Calculated properties

crystal  symmetry  method  result
Cr23C6  Fm-3m  MACE-MPA-0 (a learned potential that was trained on PBE), at its own relaxed structure and not DFT's  volume of the unit cell 1167 Å³; number of formula units Z 4
C9H6Cl4N4O2  P-1  r2SCAN+rVV10  volume of the unit cell 595.0 Å³; number of atoms in the cell 50
T′-La2CuO4  -  PBE+D3  volume of the unit cell 203.4 Å³; number of atoms in the cell 14; volume per atom 14.53 Å³
Ba3Hf2O7  I4/mmm  r2SCAN+rVV10  volume of the unit cell (24 atoms) 376.1 Å³
K2La2ZrSn3O12  I4mm  DFT (PBE)  volume of the unit cell (40 atoms) 558.7 Å³; volume per atom 13.97 Å³
rock-salt GaAs  Fm-3m  MACE-MPA-0 (machine-learned potential)  volume of the unit cell (8 atoms) 151.6 Å³; volume per atom 18.96 Å³
KIn(TeO3)2  Pnma  vdW-DF-cx  volume of the unit cell 627.6 Å³; number of atoms in the cell 40; volume per atom 15.69 Å³
HfZrSn2As2  P4mm  vdW-DF-cx  volume of the unit cell 127.3 Å³; number of formula units Z 1; volume per atom 21.21 Å³
LaMg2Ni9  R-3m  r2SCAN meta-GGA  volume of the unit cell (hexagonal axes, 36 atoms) 482.4 Å³
CdGa15As15Po  Cm  HSEsol  volume of the unit cell (Z = 2) 1476 Å³
BSi2P  I-42d  MS-PBEl  volume of the unit cell 245.4 Å³; number of formula units Z 4
AlPS4  P-42c  r2SCAN+rVV10  volume of the unit cell (Z = 2) 289.1 Å³